r²SCAN predicts that NbPtBe (Pnma, No. 62) has a unit-cell volume of 163.1 Å³ and a number of atoms in the cell of 12.

Stillinger-Weber (force field) gives hexagonal CdTe (P63mc, No. 186) a cell volume V (Z = 2) of 137.7 Å³.

GGA-PBEsol predicts that TaP (R3m) has a unit cell volume (hexagonal axes, Z = 6) of 187.4 Å³.

GGA-PBEsol gives CrMoRu (Imma, No. 74) a volume of the conventional unit cell of 162.8 Å³, a number of formula units Z of 4 and a volume per atom of 13.56 Å³.

r²SCAN predicts that LiBa2NpO6 (Fm-3m, No. 225) has a conventional cell volume (40 atoms) of 586.4 Å³.

HSE gives Al2ZnGeN4 (I-4, No. 82) a cell volume V (16 atoms) of 173.2 Å³.

r²SCAN predicts that ScBC (P63/mmc, No. 194) has a cell volume V of 53.58 Å³, a number of formula units Z of 2 and a volume per atom of 8.930 Å³.

HSE predicts that Ba2GaNbO6 (Fm-3m, No. 225) has a cell volume (Z = 4) of 520.3 Å³ and a volume per atom of 13.01 Å³.

PET-OMat-S (machine-learned potential) gives Mg2Zr2Pt3 (R-3m, No. 166) a unit cell volume (hexagonal axes, 21 atoms) of 406.8 Å³.

r²SCAN predicts that RbPbF3 (Pnma, No. 62) has a cell volume V of 389.8 Å³ and a number of formula units Z of 4.

GGA-PBE predicts that tetragonal BaWO4 has a volume of the conventional unit cell (Z = 4) of 416.4 Å³.

r²SCAN gives Mg2IrCu3 (R-3m, No. 166) a unit cell volume (hexagonal axes, Z = 3) of 260.3 Å³.

r²SCAN predicts that TaSiAs (P4/nmm, No. 129) has a unit cell volume (6 atoms) of 96.60 Å³.

r²SCAN gives ScTi2BeC4 (Immm) a unit cell volume of 155.8 Å³, a number of formula units Z of 2 and a volume per atom of 9.740 Å³.

r²SCAN gives Fe5Co4Ge (R-3m) a volume of the unit cell (hexagonal axes) of 343.5 Å³ and a number of atoms in the cell of 30.

MACE-MPA-0+D3(BJ) (machine-learned potential) predicts that GaAlB2P4 (Amm2, No. 38) has a conventional cell volume of 240.9 Å³, a number of atoms in the cell of 16 and a volume per atom of 15.06 Å³.

GGA-PBE gives GeSi3Te6 (R-3m) a conventional cell volume (hexagonal axes, 60 atoms) of 3290 Å³.

r²SCAN predicts that Lu6O7S2 (P-3m1) has a volume of the unit cell (Z = 1) of 216.2 Å³ and a volume per atom of 14.41 Å³.

GGA-PBEsol predicts that Sn5Ge10C (P3m1, No. 156) has a unit cell volume of 399.2 Å³, a number of atoms in the cell of 16 and a volume per atom of 24.95 Å³.

PET-OMat-S (machine-learned potential) gives simple cubic Sb a unit cell volume (1 atom) of 29.69 Å³ and a volume per atom of 29.69 Å³.

BLYP predicts that Cs3Sb2Br9 (P-3m1, No. 164) has a volume of the conventional unit cell of 632.7 Å³, a number of formula units Z of 1 and a volume per atom of 45.19 Å³.

PET-MAD-S 1.6 (machine-learned potential) gives erniggliite (Tl2As2SnS6) a unit cell volume of 286.7 Å³, a number of formula units Z of 1 and a volume per atom of 26.07 Å³.

r²SCAN gives Al5Zr16N12 (Pmma, No. 51) a unit cell volume of 921.4 Å³ and a number of formula units Z of 2.

HSE gives Ge2PoO6 (P-31m) a cell volume V of 101.2 Å³ and a number of atoms in the cell of 9.